DFT results

Task: estimate the GGA-PBEsol result for orthorhombic Co1 Hf3 O1 (Cmcm).
Answer: unit cell volume (20 atoms) 300.3 Å³